DFT results

PBE0 gives interstitial H next to interstitial O in α-quartz SiO2 (P3221) a binding energy E_b for H_i^• + O_i^× ⇌ (H_i–O_i)^• (energy released on pairing) of 0.42 eV, a binding energy E_b for H_i^• + O_i′ ⇌ (H_i–O_i)^× (energy released on pairing) of 2.27 eV and a binding energy E_b for H_i^• + O_i′′ ⇌ (H_i–O_i)′ (energy released on pairing) of 4.06 eV.
r2SCAN predicts that nitrogen replacing oxygen neighboring a hydrogen interstitial in tetragonal hafnium silicate (I4_1/amd) has a binding energy E_b for N_O^• + H_i^• ⇌ (N_O–H_i)^•• (energy released on pairing) of 0.27 eV and a binding energy E_b for N_O′ + H_i^• ⇌ (N_O–H_i)^× (energy released on pairing) of 2.08 eV.
r2SCAN predicts that tantalum replacing tungsten neighboring a tungsten monovacancy in tungstenite (tungsten disulfide) (P6_3/mmc) (remark: Ta_W–v_W(-3) may not be converged) has a binding energy E_b for Ta_W′ + V_W′′ ⇌ (Ta_W–V_W)′′′ (energy released on pairing) of -0.58 eV.
r2SCAN predicts that a substitutional platinum impurity neighboring a substitutional antimony impurity in diamond cubic silicon (Fd-3m) has a binding energy E_b for Pt_Si^× + Sb_Si^• ⇌ (Pt_Si–Sb_Si)^• (energy released on pairing) of 0.17 eV and a binding energy E_b for Pt_Si′ + Sb_Si^• ⇌ (Pt_Si–Sb_Si)^× (energy released on pairing) of 0.39 eV.
HSE06 predicts that tungsten replacing indium neighboring a fluorine interstitial in monoclinic IGZO (P2/m) (an ordered alloy) (remark: W_In(+3) may not be converged; F_i can rearrange into a lower defect) has a binding energy E_b for Fermi level at the valence band maximum (energy released on pairing) of 0.10 eV and a binding energy E_b for Fermi level in the middle of the gap (energy released on pairing) of 1.46 eV.
HSE06 gives carbon replacing oxygen neighboring germanium replacing zirconium in monoclinic zirconia (P2_1/c) (remark: the host may rearrange around C_O–Ge_Zr(+6); C_O–Ge_Zr(+6) may not be converged; C_O(+6) may not be converged) a binding energy E_b for Fermi level at the host's own trapped hole's level (energy released on pairing) of 0.60 eV.
HSE06 predicts that aluminum replacing scandium neighboring magnesium replacing scandium in cubic scandium oxide (remark: the host may rearrange around Al_Sc–Mg_Sc(+2); the host may rearrange around Mg_Sc(+1)) has a binding energy E_b for Fermi level at the host's own trapped hole's level (energy released on pairing) of 0.16 eV.
HSE06 predicts that chlorine replacing tellurium neighboring chlorine replacing tellurium in sphalerite zinc telluride (remark: the host may rearrange around Cl_Te–Cl_Te(-2); the host may rearrange around Cl_Te(-1)) has a binding energy E_b for Fermi level at the conduction band minimum (energy released on pairing) of 0.14 eV.
HSE06 predicts that sulfur replacing nitrogen neighboring a boron monovacancy in cubic boron nitride (F-43m) (remark: S_N–v_B(0) has rearranged away from the named sites) has a binding energy E_b for neutral defects (energy released on pairing) of 7.47 eV.
HSE06 predicts that molybdenum replacing indium neighboring zirconium replacing indium in c-indium oxide has a binding energy E_b for Fermi level at the host's own trapped hole's level (energy released on pairing) of -0.90 eV, a binding energy E_b for Fermi level in the middle of the gap (energy released on pairing) of -0.90 eV, a binding energy E_b for Fermi level at the conduction band minimum (energy released on pairing) of -0.28 eV and a binding energy E_b for neutral defects (energy released on pairing) of -0.28 eV.
HSE06 gives Ca on Y's site next to F on O's site in cubic Y2O3 (Ia-3) a binding energy E_b for Fermi level in the middle of the gap (energy released on pairing) of 0.54 eV and a binding energy E_b for neutral defects (energy released on pairing) of 5.02 eV.
HSE06 gives silicon replacing zinc neighboring tin replacing zinc in zincite (zinc oxide) a binding energy E_b for Fermi level at the conduction band minimum (energy released on pairing) of 0.31 eV and a binding energy E_b for neutral defects (energy released on pairing) of 0.31 eV.
HSE06 predicts that Si on Al's site next to Zn on Al's site in alpha-Al2O3 (R-3c) has a binding energy E_b for Fermi level at the valence band maximum (energy released on pairing) of -0.16 eV, a binding energy E_b for Fermi level in the middle of the gap (energy released on pairing) of 0.62 eV and a binding energy E_b for neutral defects (energy released on pairing) of 7.26 eV.
HSE06 gives a gallium-on-arsenic antisite neighboring a gallium-on-arsenic antisite in zinc-blende gallium arsenide a binding energy E_b for Ga_As^• + Ga_As^• ⇌ (Ga_As–Ga_As)^•• (energy released on pairing) of 0.61 eV, a binding energy E_b for Ga_As^× + Ga_As^• ⇌ (Ga_As–Ga_As)^• (energy released on pairing) of 0.74 eV, a binding energy E_b for Ga_As^× + Ga_As^× ⇌ (Ga_As–Ga_As)^× (energy released on pairing) of 0.73 eV, a binding energy E_b for Ga_As′ + Ga_As^× ⇌ (Ga_As–Ga_As)′ (energy released on pairing) of 0.82 eV and a binding energy E_b for Ga_As′ + Ga_As′ ⇌ (Ga_As–Ga_As)′′ (energy released on pairing) of 0.70 eV.
HSE06 predicts that phosphorus replacing silicon neighboring titanium replacing silicon in beta-silicon nitride (P6_3/m) (remark: some electrons of P_Si–Ti_Si(-5) may be the host's own; P_Si–Ti_Si(-5) may not be converged; some electrons of P_Si(-3) may be the host's own) has a binding energy E_b for P_Si′′′ + Ti_Si′′ ⇌ (P_Si–Ti_Si)′′′′′ (energy released on pairing) of -1.14 eV.
HSE06 gives zinc replacing gallium neighboring a native gallium interstitial in β-gallium oxide (C2/m) a binding energy E_b for Zn_Ga′ + Ga_i^••• ⇌ (Zn_Ga–Ga_i)^•• (energy released on pairing) of 2.23 eV.